Computed values

## orthorhombic MgCu2SiS2Te2 (Fmm2, orthorhombic)
hybrid DFT (HSE06) results
computed band gap: 1.48 eV

## tetragonal SrRh2SiGe (110) (P4/nmm, tetragonal), thickness t = 8.5 Å
r2SCAN-L results
work function: 3.59 eV

## stannite Cu2HgGeS4 (I-42m), Cr on Cu's site
r2SCAN with HSE06 band edges results
transition level above valence band (+1/0): 0.93 eV
transition level below conduction band (+1/0): 0.16 eV

## monoclinic La2CoGeN (P21/m, monoclinic)
DFT (r2SCAN) results
net moment: 0.29 μB per atom

## monoclinic CuNi4O5 (C2/m, monoclinic)
r2SCAN+U results
energy of formation: -1.11 eV per atom

## BaVOF4 (Pca21)
hybrid DFT (HSE06) results
sizes of the largest moments within atomic spheres (V): 0.76 μB

## PbV6O11 (C2/m)
r2SCAN+U results
states at Fermi level with spin-orbit coupling: 0.07 per eV per atom

## Fr2TlRhF6 (Fm-3m)
DFT (r2SCAN) results
field gradient Vzz (Fr): 0.00 ×10²¹ V/m²
field gradient Vzz (Tl): 0.00 ×10²¹ V/m²
field gradient Vzz (Rh): 0.00 ×10²¹ V/m²
field gradient Vzz (F): 14.5 ×10²¹ V/m²
field gradient's asymmetry (F): 0.00

## tetragonal Ca5Ge2Si (I4/mcm, tetragonal)
DFT (r2SCAN) results
permittivity at 633 nm (ε1): 15
permittivity at 633 nm (ε2): 10

## MgNiSiO4 olivine
r2SCAN+U results
elastic constant (C44): 90.0 GPa
elastic constant (C55): 82.0 GPa
elastic constant (C66): 76.2 GPa

## Na2Ca3Al2F14 (I213)
DFT (r2SCAN) results
largest shear thickness coupling k2: 1.0 %
largest clamped film e31f: 0.15 C/m²
largest harvesting figure: 0.38 GPa

## monoclinic C2H6Te2 (C2/c, monoclinic)
r2SCAN+rVV10 results
electrons per atom (filled shells, Te 5p): 4.0
band centre from the valence band top (filled shells, Te 5p): -2.10 eV

## monoclinic BaCaGeS4 (P21/m, monoclinic)
r2SCAN+rVV10 results
remark: elastically unstable
elastic constant (C46): -4.7 GPa

## In2AlSb3 (Cmc21)
DFT (PBEsol) results
lowest optical phonon at the zone centre (negative if imaginary): 31.93 cm⁻¹
mean lattice thermal conductivity at 300 K: 8.630 W/(m K)
mean lattice thermal conductivity at 300 K with a single isotope of each element: 8.667 W/(m K)

## AlO(OH) (Pmn21)
DFT (r2SCAN) results
vibrational free energy (50 K): 147 meV/atom
vibrational free energy (100 K): 147 meV/atom
vibrational free energy (200 K): 145 meV/atom
vibrational free energy (298 K): 138 meV/atom
vibrational free energy (600 K): 94 meV/atom
vibrational free energy (1000 K): -11 meV/atom

## tetragonal HgMg4S5 (I-4, tetragonal)
DFT (r2SCAN) results
volume: 23.2 Å³ per atom

## tetragonal Sc5CuAu4 (P4/mmm, tetragonal)
DFT (r2SCAN) results
remark: metallic, and in good metals electrons carry most of the heat
bulk over shear modulus: 2.59
longitudinal sound speed: 4.23 km/s
transverse sound speed: 2.14 km/s
mean sound speed: 2.40 km/s
Debye temperature: 268 K
minimum lattice thermal conductivity: 0.67 W/(m K)

## orthorhombic LiEuPSe4 (Ama2, orthorhombic)
r2SCAN+U results
mean spins with what they induce (Eu): 6.98 μB

## RbBr(100) covered by TiRu(100)
r2SCAN+rVV10 results
remark: this method failed a lab check: work of separation
work of separation: 0.66 J/m²

## triclinic InCdBiBr5Cl (P1, triclinic)
DFT (r2SCAN) results
energy of formation: -1.04 eV per atom

## tetragonal La2MgCu4Al3 (P-4m2, tetragonal)
DFT (r2SCAN) results
interband ε2 (3 eV): 7.5
interband ε2 (5 eV): 8.1

## rhombohedral Si2OS3 (R-3, rhombohedral)
r2SCAN+rVV10 results
highest vibration at Γ, without the longitudinal shift: 1162 cm⁻¹
strongest Raman line between 120 and 400 cm⁻¹: 303 cm⁻¹
scattering efficiency of the strongest Raman line between 120 and 400 cm⁻¹: 593.6 10⁻⁹ per cm and steradian
share of the strongest Raman line between 120 and 400 cm⁻¹ in the spectrum's area: 52 %
scattering efficiency of all the Raman lines between 120 and 400 cm⁻¹, longitudinal ones aside: 960.1 10⁻⁹ per cm and steradian

## orthorhombic Pb6Sb2O13 (Imm2, orthorhombic)
r2SCAN+SOC results
valence spin splitting: 1 meV
conduction spin splitting: 0.00 meV

## tetragonal Cu2CdSiO4 (I-4, tetragonal)
hybrid DFT (HSE06) results
volume: 11.6 Å³ per atom

## trigonal FePd2 (P-3m1, trigonal)
DFT (r2SCAN) results
mean interband ε2 from 800 to 2500 nm: 29

## rhombohedral Cs4BeAs2 (R-3m, rhombohedral), keeping the Cs4BeP2 lattice
hybrid DFT (HSE06) results
computed smallest direct gap: 2.006 eV

## Ni2In-type calcium dihydride (P63/mmc, hexagonal)
r2SCAN+SOC results
undoped carriers of each sign (600 K): 1.1e+15 per cm³
undoped carriers of each sign (900 K): 7.4e+16 per cm³

## Y7Ni3 (P63mc)
DFT (r2SCAN) results
resistivity times mean free path along worst axis: 40.0 ×10⁻¹⁶ Ω m²
spin polarisation of current: 8 %

## tetragonal Zr2NbIr (P4/mmm, tetragonal)
DFT (r2SCAN) results
remark: metallic, and in good metals electrons carry most of the heat
bulk over shear modulus: 4.67
longitudinal sound speed: 4.47 km/s
transverse sound speed: 1.82 km/s
mean sound speed: 2.07 km/s
Debye temperature: 232 K
minimum lattice thermal conductivity: 0.64 W/(m K)

## Rb2ScSi4O10F (I4/m)
DFT (r2SCAN) results
rms displacement at 298 K (Rb, c): 0.108 Å
rms displacement at 298 K (Rb, perpendicular to c): 0.114 Å
rms displacement at 298 K (Sc, c): 0.069 Å
rms displacement at 298 K (Sc, perpendicular to c): 0.070 Å
rms displacement at 298 K (Si, c): 0.074 Å
rms displacement at 298 K (Si, perpendicular to c): 0.070 Å

## orthorhombic RuAsP (Pmn21, orthorhombic), T = 600 K
DFT (r2SCAN) results
lattice thermal conductivity within one 100 nm grain (a): 12 W/(m K)
lattice thermal conductivity within one 100 nm grain (b): 9.3 W/(m K)
lattice thermal conductivity within one 100 nm grain (c): 10 W/(m K)

## orthorhombic LaYS3 (lanthanum yttrium sulfide) (Pnma, orthorhombic)
DFT (r2SCAN) results
electron density of states mass: 0.47 m_e
effective density of conduction states at 300 K: 8.2e+18 per cm³
distance to the next conduction band: 0.47 eV
hole mass: 1.1 m_e
hole density of states mass: 2.3 m_e
effective density of valence states at 300 K: 8.5e+19 per cm³